Calculated properties

1. monoclinic IrSb2 (P21/c, No. 14), element: Sb: r2SCAN+rVV10, harmonic, at constant volume C_V(298 K) from r2SCAN harmonic phonons 71.1 J/(mol K)
2. Ti3V3Pd2 (Pmm2): r2SCAN E_above_hull 65 meV/atom, atomisation energy per atom 4.79 eV/atom, density of states at the Fermi energy 0.68 per eV per atom, Sommerfeld parameter γ from the bare DOS at E_F 12.80 mJ/(mol K²), density 7.10 g/cc
3. cubic ZrPtNi4 (F-43m, No. 216): PBEsol+DMFT electronic specific heat coefficient 23.562 mJ/(mol K²)
4. LaPd4CuSn2 (R-3m): r2SCAN E_above_hull 63 meV/atom, atomisation energy per atom 4.45 eV/atom, density of states at the Fermi energy 0.53 per eV per atom, Sommerfeld parameter γ from the bare DOS at E_F 9.92 mJ/(mol K²), density 9.41 g/cc, DFT+SOC formation energy -0.602 eV/atom